{"formula": "monoclinic Na₂Ca₃B₅O₈(SO₄)₂(OH)₂Cl", "sg": "No. 15", "case": "Se substituting for Cl (Se_Cl)", "xc": "hybrid DFT (HSE06)", "(3+/2+) thermodynamic transition level above the valence band edge [eV]": 1.23, "(3+/2+) thermodynamic transition level below the conduction band edge [eV]": 6.28, "(0/1-) thermodynamic transition level above the valence band edge [eV]": 3.27, "(0/1-) thermodynamic transition level below the conduction band edge [eV]": 4.24}
{"formula": "I-copper tungsten sulfide", "case": "S interstitial (Sᵢ)", "xc": "r2SCAN+rVV10 with HSE06 band edges", "(1+/0) thermodynamic transition level above the valence band edge [eV]": 0.48, "(1+/0) thermodynamic transition level below the conduction band edge [eV]": 1.85, "(0/1-) thermodynamic transition level above the valence band edge [eV]": 2.32, "(0/1-) thermodynamic transition level below the conduction band edge [eV]": 0.01}
{"formula": "weberite-type Y₃TaO₇", "sg": "No. 20", "case": "N substituting for O (N_O), site 4b at 0 0.43 0.25", "xc": "hybrid DFT (HSE06)", "(3+/2+) thermodynamic transition level above the valence band edge [eV]": 0.54, "(3+/2+) thermodynamic transition level below the conduction band edge [eV]": 4.60}